Calculated properties

At the r²SCAN level, AgIrBa4 in C2/c shows a ΔE_hull of 57 meV per atom, an atomization energy per atom of 3.21 eV atom⁻¹, an electronic density of states at the Fermi level N(EF) of 0.39 per eV per atom, an unrenormalised electronic heat capacity coefficient of 5.52 mJ/(mol K²), a crystal density of 5.79 g cm⁻³ and a ΔEf with SOC of -0.166 eV atom⁻¹.
According to GGA-PBEsol, SiGe3O8 in C2 has a mean linear expansion coefficient α at 300 K of 14.99 ppm/K, a thermodynamic Grüneisen parameter γth at 300 K of 0.410, a heat capacity Cp at 300 K of 206.6 J/(mol K) and an entropy at 298.15 K of 227.5 J/(mol K).
At the r²SCAN level, ReSm3O7 in Amm2 shows a constant-volume heat capacity at 50 K of 44 J/(mol K), a constant-volume heat capacity at 100 K of 102 J/(mol K), a constant-volume heat capacity at 200 K of 180 J/(mol K), a constant-volume heat capacity at 298 K of 220 J/(mol K), a constant-volume heat capacity at 600 K of 257 J/(mol K) and a constant-volume heat capacity at 1000 K of 268 J/(mol K).
According to r²SCAN, AuAg5 in P4/mmm has a ΔE_hull of 15 meV per atom, an atomization energy per atom of 2.99 eV atom⁻¹, an electronic density of states at the Fermi level N(EF) of 0.26 per eV per atom, an unrenormalised electronic heat capacity coefficient of 3.66 mJ/(mol K²), a crystal density of 11.76 g cm⁻³ and a ΔEf with SOC of -0.027 eV atom⁻¹.
According to r²SCAN, Zn2Rh4TiMg in P4/mmm has a constant-volume heat capacity at 50 K of 43.2 J/(mol K), a constant-volume heat capacity at 100 K of 116.0 J/(mol K), a constant-volume heat capacity at 200 K of 170.4 J/(mol K), a constant-volume heat capacity at 298 K of 185.6 J/(mol K), a constant-volume heat capacity at 600 K of 196.0 J/(mol K) and a constant-volume heat capacity at 1000 K of 198.4 J/(mol K).
At the r²SCAN level, MgRhIrSi in F-43m shows a ΔE_hull of 38 meV per atom, an atomization energy per atom of 5.43 eV atom⁻¹, an electronic density of states at the Fermi level N(EF) of 0.33 per eV per atom, an unrenormalised electronic heat capacity coefficient of 3.08 mJ/(mol K²), a crystal density of 10.87 g cm⁻³ and a ΔEf with SOC of -0.683 eV atom⁻¹.
According to r²SCAN, Ce5N4F in C2/m has a ΔE_hull of 8 meV per atom, an atomization energy per atom of 5.94 eV atom⁻¹, an electronic density of states at the Fermi level N(EF) of 0.54 per eV per atom, an unrenormalised electronic heat capacity coefficient of 12.7 mJ/(mol K²) and a crystal density of 7.77 g cm⁻³.
At the r²SCAN level, tantalum diarsenide (TaAs2) in C2/m shows a ΔE_hull of 0.0 meV per atom, an atomization energy per atom of 5.10 eV atom⁻¹, an electronic density of states at the Fermi level N(EF) of 0.07 per eV per atom, an unrenormalised electronic heat capacity coefficient of 0.48 mJ/(mol K²), a crystal density of 10.14 g cm⁻³ and a ΔEf with SOC of -0.535 eV atom⁻¹. Measurements on TaAs2 (C2/m) find a density of 10.34 g/cm³ (NbAs2 type, X-ray density, X-ray diffraction).
At the r²SCAN level, Au9Ag2Mg in P4/mmm shows a ΔE_hull of 1 meV per atom, an atomization energy per atom of 3.36 eV atom⁻¹, an electronic density of states at the Fermi level N(EF) of 0.27 per eV per atom, an unrenormalised electronic heat capacity coefficient of 7.6 mJ/(mol K²), a crystal density of 16.04 g cm⁻³ and a ΔEf with SOC of -0.177 eV atom⁻¹.
According to r²SCAN, Cu5Ag3 in P4/mmm has a ΔE_hull of 54 meV per atom, an atomization energy per atom of 3.46 eV atom⁻¹, an electronic density of states at the Fermi level N(EF) of 0.29 per eV per atom, an unrenormalised electronic heat capacity coefficient of 5.44 mJ/(mol K²) and a crystal density of 9.75 g cm⁻³.
At the r²SCAN level, LiLaPd2Ge2 in P-3m1 shows a ΔE_hull of 0.0 meV per atom, an atomization energy per atom of 4.40 eV atom⁻¹, an electronic density of states at the Fermi level N(EF) of 0.41 per eV per atom, an unrenormalised electronic heat capacity coefficient of 5.76 mJ/(mol K²) and a crystal density of 7.47 g cm⁻³.
At the r²SCAN level, Y3P2Se in P-3m1 shows a ΔE_hull of 0.0 meV per atom, an atomization energy per atom of 5.62 eV atom⁻¹, an electronic density of states at the Fermi level N(EF) of 0.21 per eV per atom, an unrenormalised electronic heat capacity coefficient of 2.94 mJ/(mol K²) and a crystal density of 4.84 g cm⁻³.
At the r²SCAN level, YB in Pnma shows a ΔE_hull of 52 meV per atom, an atomization energy per atom of 5.58 eV atom⁻¹, an electronic density of states at the Fermi level N(EF) of 0.24 per eV per atom, an unrenormalised electronic heat capacity coefficient of 1.12 mJ/(mol K²) and a crystal density of 4.52 g cm⁻³.
At the r²SCAN level, CrHf2B2 in P4/mbm shows a ΔE_hull of 49 meV per atom, an atomization energy per atom of 6.31 eV atom⁻¹, an electronic density of states at the Fermi level N(EF) of 0.40 per eV per atom, an unrenormalised electronic heat capacity coefficient of 4.70 mJ/(mol K²), a crystal density of 11.22 g cm⁻³ and a ΔEf with SOC of -0.596 eV atom⁻¹.
At the PBEsol+DMFT level, PtPdTa6 in Pm-3 (uniaxial strain ε = -0.8% along [111]) shows a γel of 16.520 mJ/(mol K²).
At the r²SCAN level, Pd2In with Cu on 6 of 16 Pd sites shows a relative volume of formation of -10.75 %, a formation energy relative to the pure elements of -0.3844 eV/atom and an energy relative to competing phases of 0.0507 eV/atom.